Calculated properties

| formula | space group | functional | remark | result |
|---|---|---|---|---|
| Co3 Cu1 O4 | C2/m | r²SCAN+U | - | unit-cell volume (32 atoms) 311.7 Å³ |
| CaTi2Ir2 | I4/mmm | DFT-r2SCAN | - | volume of the conventional unit cell (10 atoms) 193.8 Å³ |
| Cs3 S4 Ta1 | I-43m | DFT-PBEsol | - | unit cell volume 575.8 Å³; number of atoms in the cell 16 |
| Au1 Sb1 Ti6 | Pm-3 | DFT-r2SCAN | - | conventional cell volume 135.9 Å³; number of formula units Z 1 |
| Rb2MnS2 | Ibam | DFT-PBE | not the ground state | unit cell volume (20 atoms) 610.2 Å³ |
| Al1 N2 Sc1 | P3m1 | MACE-MPA-0 (machine-learned potential) | - | unit cell volume (12 atoms) 149.9 Å³ |
| InScO3 | R3c | DFT-r2SCAN | - | unit cell volume (hexagonal axes, 30 atoms) 366.8 Å³ |
| Cd1 S3 Se1 Zn3 | Amm2 | DFT-HSE06 | - | unit cell volume 353.2 Å³; number of formula units Z 2 |
| Mo1 Si4 W1 | P4/mmm | DFT-PBEsol | - | cell volume 80.17 Å³; number of formula units Z 1; volume per atom 13.36 Å³ |
| InB3N3P | R3m | DFT (LDA) | - | cell volume V (hexagonal axes) 224.3 Å³; number of atoms in the cell 24 |
| Ga2SbAs | P-6m2 | SevenNet-l3i5 (machine-learned potential) | - | cell volume (12 atoms) 269.7 Å³ |
| In1 O2 V1 | R-3m | DFT-HSE06 | - | conventional cell volume (hexagonal axes, Z = 3) 155.1 Å³; volume per atom 12.92 Å³ |
| Ca3 O12 Ti4 Y1 | Im-3m | r²SCAN+rVV10 | - | volume of the conventional unit cell 455.2 Å³; number of formula units Z 2 |
| rutile TiO2 | - | AM05 | - | volume of the conventional unit cell (Z = 2) 62.04 Å³ |
| Ag1 O2 Tl1 | R-3m | DFT-r2SCAN | - | unit cell volume (hexagonal axes) 195.2 Å³; number of formula units Z 3 |
| Br5 Nb1 O1 Rb2 | I4mm | DFT-r2SCAN | - | conventional cell volume (18 atoms) 587.2 Å³ |
| Sn3Si5 | P-43m | PET-OMat-S (machine-learned potential) | - | volume of the unit cell (8 atoms) 206.4 Å³ |
| Sc4Pt2In5 | P2/m | DFT-r2SCAN | - | volume of the unit cell 235.9 Å³; number of formula units Z 1 |
| La1 Pt1 Te1 | P-6m2 | AM05+SOC | - | cell volume 73.14 Å³; number of atoms in the cell 3 |
| Al1 Ga3 Mo1 | R-3m | r²SCAN+rVV10 | - | unit cell volume (hexagonal axes, 15 atoms) 296.7 Å³ |
| As1 I1 Sr2 | R-3m | DFT-r2SCAN | - | volume of the conventional unit cell (hexagonal axes) 434.1 Å³; number of atoms in the cell 12 |
| Co2 Mn3 | C2/c | MEAM (force field) | - | unit-cell volume 232.0 Å³; number of atoms in the cell 20 |
| Al2 Mg1 S4 | I-4 | HSEsol | - | conventional cell volume 305.2 Å³; number of atoms in the cell 14; volume per atom 21.80 Å³ |
| CuFeO2 | C2/m | DFT-PBEsol | - | cell volume 87.38 Å³; number of formula units Z 2 |
| Br2 I2 Rb2 Sn1 | I4/mmm | PET-OMAD-S (machine-learned potential) | - | cell volume V (Z = 2) 597.9 Å³ |
| Ba1 I2 Mg1 S2 Sr1 | I4mm | DFT-PBEsol | - | unit cell volume 415.0 Å³; number of atoms in the cell 14 |
| CaRh2Sn | Fm-3m | DFT-r2SCAN | - | conventional cell volume 279.4 Å³; number of formula units Z 4; volume per atom 17.46 Å³ |
| Ca3SeC3 | Cmmm | MS1 | - | unit-cell volume 302.0 Å³; number of formula units Z 2; volume per atom 21.57 Å³ |
| Ge2 Si3 | R3m | DFT-HSE06 | - | conventional cell volume (hexagonal axes) 633.6 Å³; number of atoms in the cell 30 |
| Ni1 Pd4 Pt4 | I4/mmm | DFT-r2SCAN | doubtful | cell volume (Z = 2) 264.8 Å³ |
| ZrAlSe | P4/nmm | DFT-r2SCAN | - | cell volume V (6 atoms) 119.3 Å³; volume per atom 19.88 Å³ |
| C1 Ge1 Si2 | P-4m2 | DFT-r2SCAN | - | unit cell volume 60.32 Å³; number of formula units Z 1; volume per atom 15.08 Å³ |